Computed values

* AlN (aluminum nitride), Ti–O complex (Ti_Al–O_N): r2SCAN lowest energy found at a separation of 3.08 Å relative to the nearest-neighbor pair (charge state +2) -0.16 eV, lowest energy found at a separation of 3.64 Å relative to the nearest-neighbor pair (charge state +2) -0.30 eV, lowest energy found at a separation of 4.37 Å relative to the nearest-neighbor pair (charge state +2) -0.36 eV
* 2H-MoS2 (space group P63/mmc), N on S's site next to Re on Mo's site: r2SCAN lowest energy found at a separation of 3.98 Å relative to the nearest-neighbor pair (charge state 0) 0.10 eV, lowest energy found at a separation of 4.61 Å relative to the nearest-neighbor pair (charge state 0) 0.33 eV, lowest energy found at a separation of 5.08 Å relative to the nearest-neighbor pair (charge state 0) 0.10 eV
* GaN (gallium(III) nitride), Si–F complex (Si_Ga–F_N): r2SCAN lowest energy found at a separation of 3.23 Å relative to the nearest-neighbor pair (charge state +3) -0.55 eV, lowest energy found at a separation of 3.73 Å relative to the nearest-neighbor pair (charge state +3) -0.66 eV, lowest energy found at a separation of 3.74 Å relative to the nearest-neighbor pair (charge state +3) -0.66 eV, lowest energy found at a separation of 4.54 Å relative to the nearest-neighbor pair (charge state +3) -0.75 eV
* zincblende Si0.5Ge0.5, Ga–C complex (Ga_Si–C_Si), ordered alloy structure: r2SCAN (remark: C_Si–Ga_Si(-1) can rearrange into a lower defect) lowest energy found at a separation of 5.55 Å relative to the nearest-neighbor pair (charge state -1) 0.04 eV
* 4H-silicon carbide, P–N complex (P_C–N_C): r2SCAN lowest energy found at a separation of 4.35 Å relative to the nearest-neighbor pair (charge state +2) -0.11 eV, lowest energy found at a separation of 4.36 Å relative to the nearest-neighbor pair (charge state +2) -0.11 eV